With HSE06 + spin-orbit coupling, we obtain for Y₃Au₃Sb₄ (space group I4̄3d, no. 220) an undoped thermopower S at 600 K with relaxation time inversely proportional to the DOS of -712 μV K⁻¹ and an undoped thermopower S at 900 K with relaxation time inversely proportional to the DOS of -478 μV K⁻¹.
Calculations on La₃AgO₆ (space group P2/m, no. 10) with r²SCAN + spin-orbit coupling (remark: The undoped crystal's own electrons and holes change the coefficient by 10 μV/K or more up to 10¹⁸ per cm³ at 900 K, and the second set's often at heavier doping and lower temperature too. Those values hang on the gap, and on giving electrons and holes the same relaxation time. r2SCAN usually makes a gap too narrow. HSE06 gives these bands a gap of 2.47 eV) yield an undoped thermopower S at 900 K with relaxation time inversely proportional to the DOS of -655 μV K⁻¹.
With r²SCAN + spin-orbit coupling, we obtain for beta-NaFeO2-type magnesium tin nitride an undoped thermopower S at 900 K with relaxation time inversely proportional to the DOS of -862 μV K⁻¹.
Calculations on ordered ZnSnSb₁.₅P₀.₅ (space group C2, no. 5) with HSE06 + spin-orbit coupling yield an undoped thermopower S at 300 K with relaxation time inversely proportional to the DOS of -212 μV K⁻¹, an undoped thermopower S at 600 K with relaxation time inversely proportional to the DOS of -157 μV K⁻¹ and an undoped thermopower S at 900 K with relaxation time inversely proportional to the DOS of -122 μV K⁻¹.
With HSE06 + spin-orbit coupling, we obtain for CaAu₂SnS₄ (space group I222, no. 23) an undoped thermopower S at 900 K with relaxation time inversely proportional to the DOS of -447 μV K⁻¹.
With r²SCAN + spin-orbit coupling, we obtain for Ca₂ZnSb₂ (space group Cmc2₁, no. 36) (remark: The undoped crystal's own electrons and holes change the coefficient by 10 μV/K or more up to 10¹⁸ per cm³ at 600 K and up to 10¹⁹ at 900 K, and the second set's often at heavier doping and lower temperature too. Those values, of which some even have their sign reversed, hang on the gap, and on giving electrons and holes the same relaxation time. r2SCAN usually makes a gap too narrow. HSE06 gives these bands a gap of 0.49 eV) an undoped thermopower S at 900 K with relaxation time inversely proportional to the DOS of -36 μV K⁻¹.
Calculations on CaBiO₃ (space group R3, no. 146) with r²SCAN + spin-orbit coupling (remark: The undoped crystal's own electrons and holes change the coefficient by 10 μV/K or more up to 10¹⁹ per cm³ at 900 K, and the second set's often at heavier doping and lower temperature too. Those values hang on the gap, and on giving electrons and holes the same relaxation time. r2SCAN usually makes a gap too narrow. HSE06 gives these bands a gap of 1.66 eV) yield an undoped thermopower S at 600 K with relaxation time inversely proportional to the DOS of -865 μV K⁻¹ and an undoped thermopower S at 900 K with relaxation time inversely proportional to the DOS of -568 μV K⁻¹.
Calculations on alpha-yttrium sulfide fluoride (space group P4/nmm, no. 129) with r²SCAN + spin-orbit coupling yield an undoped thermopower S at 900 K with relaxation time inversely proportional to the DOS of -952 μV K⁻¹.
Calculations on rock-salt silver(I) bromide with r²SCAN + spin-orbit coupling (remark: The undoped crystal's own electrons and holes change the coefficient by 10 μV/K or more up to 10¹⁸ per cm³ at 900 K, and the second set's often at heavier doping and lower temperature too. Those values hang on the gap, and on giving electrons and holes the same relaxation time. r2SCAN usually makes a gap too narrow. HSE06 gives these bands a gap of 1.92 eV) yield an undoped thermopower S at 900 K with relaxation time inversely proportional to the DOS of -654 μV K⁻¹.
With r²SCAN + spin-orbit coupling, we obtain for LuBiO₄ (space group P2₁/c, no. 14) (remark: The undoped crystal's own electrons and holes change the coefficient by 10 μV/K or more up to 10¹⁹ per cm³ at 900 K, and the second set's often at heavier doping and lower temperature too. Those values, of which some even have their sign reversed, hang on the gap, and on giving electrons and holes the same relaxation time. r2SCAN usually makes a gap too narrow. HSE06 gives these bands a gap of 2.15 eV; The holes are so heavy that they may hop rather than move in bands, which the calculation assumes) an undoped thermopower S at 900 K with relaxation time inversely proportional to the DOS of -564 μV K⁻¹.
Calculations on BaS₃ (barium trisulfide) (space group P4̄2₁m, no. 113) with r²SCAN + spin-orbit coupling yield an undoped thermopower S at 900 K with relaxation time inversely proportional to the DOS of -793 μV K⁻¹.
With HSE06 + spin-orbit coupling, we obtain for Sc2Te3 (space group C2/m) an undoped thermopower S at 300 K with relaxation time inversely proportional to the DOS of 325 μV K⁻¹, an undoped thermopower S at 600 K with relaxation time inversely proportional to the DOS of 188 μV K⁻¹ and an undoped thermopower S at 900 K with relaxation time inversely proportional to the DOS of 140 μV K⁻¹.
With HSE06 + spin-orbit coupling, we obtain for CaZnSi (space group P6₃/mmc, no. 194) an undoped thermopower S at 300 K with relaxation time inversely proportional to the DOS of 98 μV K⁻¹, an undoped thermopower S at 600 K with relaxation time inversely proportional to the DOS of 83 μV K⁻¹ and an undoped thermopower S at 900 K with relaxation time inversely proportional to the DOS of 71 μV K⁻¹.
Calculations on SrCuScSeS₂ (space group Cmcm, no. 63) with r²SCAN + spin-orbit coupling (remark: The undoped crystal's own electrons and holes change the coefficient by 10 μV/K or more up to 10¹⁸ per cm³ at 900 K, and the second set's often at heavier doping and lower temperature too. Those values hang on the gap, and on giving electrons and holes the same relaxation time. r2SCAN usually makes a gap too narrow. HSE06 gives these bands a gap of 1.68 eV) yield an undoped thermopower S at 600 K with relaxation time inversely proportional to the DOS of -90 μV K⁻¹ and an undoped thermopower S at 900 K with relaxation time inversely proportional to the DOS of -120 μV K⁻¹.
Calculations on ZnAs₂ (zinc diarsenide) (space group P2₁/c, no. 14) with HSE06 + spin-orbit coupling yield an undoped thermopower S at 600 K with relaxation time inversely proportional to the DOS of -681 μV K⁻¹ and an undoped thermopower S at 900 K with relaxation time inversely proportional to the DOS of -425 μV K⁻¹.
With r²SCAN + spin-orbit coupling, we obtain for ScInSe3 (space group Cmc21) (remark: The undoped crystal's own electrons and holes change the coefficient by 10 μV/K or more up to 10¹⁹ per cm³ at 900 K, and the second set's often at heavier doping and lower temperature too. Those values hang on the gap, and on giving electrons and holes the same relaxation time. r2SCAN usually makes a gap too narrow. HSE06 gives these bands a gap of 1.29 eV) an undoped thermopower S at 600 K with relaxation time inversely proportional to the DOS of 62 μV K⁻¹ and an undoped thermopower S at 900 K with relaxation time inversely proportional to the DOS of -70 μV K⁻¹.